{"compound": "Sc2CoSiGe", "space_group": "C2/m", "method": "PBEsol+DMFT", "electronic specific-heat coefficient γ [mJ/(mol K²)]": 8.280}
{"compound": "OsSbS", "space_group": "P21/c", "method": "r2SCAN", "S_vib at 50 K [J/(mol K)]": 5.1, "S_vib at 100 K [J/(mol K)]": 22.2, "S_vib at 200 K [J/(mol K)]": 56.1, "S_vib at 298 K [J/(mol K)]": 81.6, "S_vib at 600 K [J/(mol K)]": 130.8, "S_vib at 1000 K [J/(mol K)]": 168.3}
{"compound": "Sc6Ge", "space_group": "C2/m", "method": "PET-OMat, harmonic, on a structure that the potential relaxed and DFT didn't", "edge ratio ν_high/ν_low of the lowest-lying vibrational band gap predicted by an ML potential (1 for a gapless spectrum)": 1, "zero-point vibrational energy (ZPVE) from a machine-learning interatomic potential [meV/atom]": 29.3, "harmonic lattice entropy at 298 K from ML force field phonons [J/(mol K)]": 236.6}
{"compound": "La3FeSn", "space_group": "P4mm", "method": "r2SCAN", "energy above the hull (EAH) [meV/atom]": 95, "energy of cohesion [eV per atom]": 4.29, "DOS at EF [per eV per atom]": 0.49, "γ_bare [mJ/(mol K²)]": 5.75, "crystallographic density Dx [g cm⁻³]": 6.79, "formation energy per atom including spin-orbit coupling [eV per atom]": -0.349}
{"compound": "Ta3Co3N", "space_group": "Fd-3m", "method": "r2SCAN", "energy above the hull (EAH) [meV/atom]": 39, "energy of cohesion [eV per atom]": 6.61, "DOS at EF [per eV per atom]": 0.76, "γ_bare [mJ/(mol K²)]": 12.60, "crystallographic density Dx [g cm⁻³]": 13.69, "formation energy per atom including spin-orbit coupling [eV per atom]": -0.492}
{"compound": "Ca2Cu7Al", "space_group": "P-4m2", "method": "r2SCAN", "energy above the hull (EAH) [meV/atom]": 105, "energy of cohesion [eV per atom]": 3.58, "DOS at EF [per eV per atom]": 0.41, "γ_bare [mJ/(mol K²)]": 9.6, "crystallographic density Dx [g cm⁻³]": 5.60}
{"compound": "ZnNiScO4", "space_group": "C2/c", "method": "r2SCAN+U", "S_vib at 50 K [J/(mol K)]": 4.9, "S_vib at 100 K [J/(mol K)]": 24.5, "S_vib at 200 K [J/(mol K)]": 75.6, "S_vib at 298 K [J/(mol K)]": 123.2, "S_vib at 600 K [J/(mol K)]": 228.2, "S_vib at 1000 K [J/(mol K)]": 313.6}
{"compound": "LaPt3Al2", "space_group": "P6/mmm", "method": "r2SCAN, harmonic", "band-edge frequency ratio f_upper/f_lower of the first phononic bandgap calculated with r2SCAN (1 if no gap exists)": 1.33, "zero-point energy EZP from r2SCAN phonons [meV/atom]": 30.8, "r2SCAN vibrational entropy at 298 K [J/(mol K)]": 220.8}
{"compound": "Ca2MgPd4Sb3", "space_group": "P-4m2", "method": "r2SCAN", "energy above the hull (EAH) [meV/atom]": 46, "energy of cohesion [eV per atom]": 3.80, "DOS at EF [per eV per atom]": 0.42, "γ_bare [mJ/(mol K²)]": 9.9, "crystallographic density Dx [g cm⁻³]": 6.82, "formation energy per atom including spin-orbit coupling [eV per atom]": -0.808}
{"compound": "MnCo4Ga3", "space_group": "R-3m", "method": "r2SCAN", "energy above the hull (EAH) [meV/atom]": 0.0, "energy of cohesion [eV per atom]": 4.04, "DOS at EF [per eV per atom]": 0.44, "γ_bare [mJ/(mol K²)]": 8.40, "crystallographic density Dx [g cm⁻³]": 8.84}
{"compound": "ScMg2", "space_group": "C2/m", "method": "r2SCAN", "energy above the hull (EAH) [meV/atom]": 16, "energy of cohesion [eV per atom]": 2.50, "DOS at EF [per eV per atom]": 0.60, "γ_bare [mJ/(mol K²)]": 4.23, "crystallographic density Dx [g cm⁻³]": 2.22}
{"compound": "PaNpZr2N4", "space_group": "P2/m", "method": "r2SCAN", "energy above the hull (EAH) [meV/atom]": 0.0, "energy of cohesion [eV per atom]": 7.00, "DOS at EF [per eV per atom]": 0.43, "γ_bare [mJ/(mol K²)]": 8.00, "crystallographic density Dx [g cm⁻³]": 10.89, "formation energy per atom including spin-orbit coupling [eV per atom]": -1.836}
{"compound": "Mg6SiO8", "space_group": "Fm-3m", "method": "r2SCAN, harmonic, at constant volume", "lattice specific heat at 298 K in the harmonic approximation (r2SCAN) [J/(mol K)]": 260}
{"compound": "Ba2PtGa3", "space_group": "Fmmm", "method": "r2SCAN", "energy above the hull (EAH) [meV/atom]": 79, "energy of cohesion [eV per atom]": 3.71, "DOS at EF [per eV per atom]": 0.56, "γ_bare [mJ/(mol K²)]": 7.98, "crystallographic density Dx [g cm⁻³]": 6.74, "formation energy per atom including spin-orbit coupling [eV per atom]": -0.658}
{"compound": "CsTiBr3", "space_group": "C2/m", "method": "r2SCAN+U+rVV10", "S_vib at 50 K [J/(mol K)]": 50.0, "S_vib at 100 K [J/(mol K)]": 108.5, "S_vib at 200 K [J/(mol K)]": 184.5, "S_vib at 298 K [J/(mol K)]": 232.0, "S_vib at 600 K [J/(mol K)]": 318.0, "S_vib at 1000 K [J/(mol K)]": 381.5}
{"compound": "NiCu2Al2", "space_group": "C2/c", "method": "r2SCAN", "energy above the hull (EAH) [meV/atom]": 76, "energy of cohesion [eV per atom]": 4.26, "DOS at EF [per eV per atom]": 0.33, "γ_bare [mJ/(mol K²)]": 3.85, "crystallographic density Dx [g cm⁻³]": 6.53}
{"compound": "SnS2", "space_group": "Fd-3m", "measured": "SnS2 (P-3m1): standard entropy 87 J/(mol K) (298 K)", "method": "r2SCAN", "S_vib at 50 K [J/(mol K)]": 8.7, "S_vib at 100 K [J/(mol K)]": 26.7, "S_vib at 200 K [J/(mol K)]": 61.8, "S_vib at 298 K [J/(mol K)]": 87.6, "S_vib at 600 K [J/(mol K)]": 137.1, "S_vib at 1000 K [J/(mol K)]": 174.9}
{"compound": "BaSr2O3", "space_group": "P-3m1", "method": "r2SCAN", "volume V at T = 300 K [Å^3/atom]": 18.74, "density ρ at T = 300 K [g cm⁻³]": 5.32, "static bulk modulus B0 [GPa]": 86, "0 K bulk modulus [GPa]": 84, "300 K bulk modulus [GPa]": 82, "isobaric heat capacity at 300 K [J/(mol K)]": 139.8}
{"compound": "Sc6Zn5Sn", "space_group": "Cmmm", "method": "r2SCAN", "energy above the hull (EAH) [meV/atom]": 33, "energy of cohesion [eV per atom]": 3.35, "DOS at EF [per eV per atom]": 0.77, "γ_bare [mJ/(mol K²)]": 21.8, "crystallographic density Dx [g cm⁻³]": 5.17, "formation energy per atom including spin-orbit coupling [eV per atom]": -0.452}
{"compound": "Ti2Pt4Cu3", "space_group": "C2/m", "method": "r2SCAN", "energy above the hull (EAH) [meV/atom]": 58, "energy of cohesion [eV per atom]": 5.54, "DOS at EF [per eV per atom]": 0.47, "γ_bare [mJ/(mol K²)]": 9.99, "crystallographic density Dx [g cm⁻³]": 14.06, "formation energy per atom including spin-orbit coupling [eV per atom]": -0.659}
{"compound": "Rh4Co", "space_group": "I4/m", "method": "PBEsol+DMFT", "electronic specific-heat coefficient γ [mJ/(mol K²)]": 32.910}
{"compound": "Fe2Rh3Cu", "space_group": "P4/mmm", "method": "r2SCAN", "energy above the hull (EAH) [meV/atom]": 8, "energy of cohesion [eV per atom]": 5.10, "DOS at EF [per eV per atom]": 0.40, "γ_bare [mJ/(mol K²)]": 5.64, "crystallographic density Dx [g cm⁻³]": 10.16}
{"compound": "MnGaGe", "space_group": "I4/mmm", "method": "r2SCAN", "energy above the hull (EAH) [meV/atom]": 51, "energy of cohesion [eV per atom]": 3.42, "DOS at EF [per eV per atom]": 0.53, "γ_bare [mJ/(mol K²)]": 3.78, "crystallographic density Dx [g cm⁻³]": 6.90}
{"compound": "Na8HfSb4", "space_group": "Fd-3m", "method": "r2SCAN+rVV10", "isochoric molar heat capacity at 50 K [J/(mol K)]": 142, "isochoric molar heat capacity at 100 K [J/(mol K)]": 248, "isochoric molar heat capacity at 200 K [J/(mol K)]": 302, "isochoric molar heat capacity at 298 K [J/(mol K)]": 313, "isochoric molar heat capacity at 600 K [J/(mol K)]": 321, "isochoric molar heat capacity at 1000 K [J/(mol K)]": 324}